Calculated properties

formula & symmetry & system & functional & remark & result \\
\hline
Mg$_2$V$_3$O$_8$ & C2/m & +3% (001) biaxial strain, out-of-plane dimension fixed & MACE-MPA-0 (machine-learned potential) & - & strain energy E$_s$ 16.05 meV per atom; average in-plane stress (tensile positive) 7.208 GPa \\
PtAgCuAl & Pmmm & biaxial ε$_∥$ = +0.8%, (001) plane & EAM (force field) & doubtful: it relaxed to a cell whose proportions differ from the given one's by over 8% & strain energy E$_s$ 0.836 meV per atom; average in-plane stress (tensile positive) 1.121 GPa \\
RuZn$_7$ & Fm$\bar{3}$m & uniaxial strain ε = -1% along [001] & PBEsol & doubtful & strain energy E$_s$ 0.610 meV per atom \\
B3 BeTe & - & uniaxial strain ε = -1.5% along [110] & PBEsol+D3(BJ)+SOC & - & strain energy E$_s$ 1.706 meV per atom; σ (uniaxial, tension positive) -1.708 GPa \\
h-BN & - & biaxial ε$_∥$ = +2.4%, (0001) plane & rev-vdW-DF2 & - & strain energy E$_s$ 32.25 meV per atom; average in-plane stress (tensile positive) 23.00 GPa \\
ordered Hf$_{0.5}$Ti$_{0.5}$SnC$_2$ & P3m1 & -3% (11$\bar{2}$0) biaxial strain, out-of-plane dimension fixed & PBEsol & - & strain energy E$_s$ 30.46 meV per atom; average in-plane stress (tensile positive) -11.33 GPa \\
Hf$_2$TiIrO$_8$ & C2/m & biaxial ε$_∥$ = -1.5%, (001) plane & MACE-MPA-0 (machine-learned potential) & - & strain energy E$_s$ 4.128 meV per atom; average in-plane stress (tensile positive) -3.645 GPa \\
SiO2 & Ibam & -3.6% biaxial strain in the (010) plane, other dimensions held & r²SCAN & - & strain energy E$_s$ 11.82 meV per atom; average in-plane stress (tensile positive) -4.413 GPa \\
Mg$_2$SiO$_4$ & P$\bar{3}$m1 & -2.4% (0001) biaxial strain, out-of-plane dimension fixed & HSE06 & doubtful: two programs disagree under PBEsol & strain energy E$_s$ 11.20 meV per atom \\
In$_4$NPAs$_2$ & P3m1 & biaxial ε$_∥$ = -1.5%, (10$\bar{1}$0) plane & GFN1-xTB (tight binding) & - & strain energy E$_s$ 2.233 meV per atom; average in-plane stress (tensile positive) -0.908 GPa \\
RuGaCl6 & R-3 & +1.5% biaxial strain in the (0001) plane & CHGNet 0.3.0 (machine-learned potential) & - & strain energy E$_s$ 0.553 meV per atom; average in-plane stress (tensile positive) 0.274 GPa \\
Fe13Ge3 & Pm-3m & +1.5% biaxial strain in the (001) plane, other dimensions held & MACE-MPA-0 (machine-learned potential) & - & strain energy E$_s$ 6.441 meV per atom; average in-plane stress (tensile positive) 5.516 GPa \\
RbSc5Te4Se4 & Cm & +1.2% biaxial strain in the (001) plane & CHGNet 0.3.0+D3(BJ) (machine-learned potential) & - & strain energy E$_s$ 0.860 meV per atom; average in-plane stress (tensile positive) 0.407 GPa \\
NaFeS$_3$ & R$\bar{3}$ & +2% (0001) biaxial strain, out-of-plane dimension fixed & HSE06 & - & strain energy E$_s$ 7.358 meV per atom; average in-plane stress (tensile positive) 2.931 GPa \\
CaBi & P6$_3$/mmc & biaxial ε$_∥$ = +0.8%, (0001) plane & r²SCAN+SOC & doubtful & strain energy E$_s$ 1.107 meV per atom \\
PtNi4 & I4/m & +2.4% biaxial strain in the (001) plane, other dimensions held & MEAM (force field) & - & strain energy E$_s$ 17.73 meV per atom; average in-plane stress (tensile positive) 9.530 GPa \\
GaAl$_2$P$_2$As & P3m1 & uniaxial strain ε = -1% along [11$\bar{2}$0] & r²SCAN & - & strain energy E$_s$ 0.920 meV per atom; σ (uniaxial, tension positive) -1.359 GPa \\
PoTeSe$_4$ & P2/m & +5.4% shear, axes [100] and [010] & BEEF-vdW & - & strain energy E$_s$ 6.870 meV per atom; shearing stress (τ) 1.278 GPa \\
TaP & I4$_1$md & uniaxial strain ∥ [110]: -2.4%, transverse dimensions constant & PET-MAD-S 1.6+D3(BJ) (machine-learned potential) & - & strain energy E$_s$ 11.57 meV per atom; σ (uniaxial, tension positive) -10.59 GPa \\
AgCNS & Pnnm & biaxial ε$_∥$ = -1.5%, (001) plane & r²SCAN & - & strain energy E$_s$ 0.893 meV per atom; average in-plane stress (tensile positive) -0.475 GPa \\
MoPt2-type VNi$_2$ & - & +4.5% shear, axes [010] and [100] & MEAM (force field) & doubtful: it relaxed to a cell whose proportions differ from the given one's by over 8% & strain energy E$_s$ 10.05 meV per atom; shearing stress (τ) 5.881 GPa \\
Sn2Si5C & I-4 & +3.6% biaxial strain in the (001) plane, other dimensions held & MACE-MPA-0 (machine-learned potential) & - & strain energy E$_s$ 18.43 meV per atom; average in-plane stress (tensile positive) 3.895 GPa \\
geikielite (MgTiO$_3$) & - & uniaxial strain ε = -1.2% along [1$\bar{1}$00] & rigid-ion Morse (force field) & - & strain energy E$_s$ 1.247 meV per atom; σ (uniaxial, tension positive) -3.162 GPa \\
chalcopyrite ZnSnP$_2$ & - & uniaxial strain ε = +1.5% along [110] & PET-OMat-S (machine-learned potential) & - & strain energy E$_s$ 1.584 meV per atom; σ (uniaxial, tension positive) 1.457 GPa \\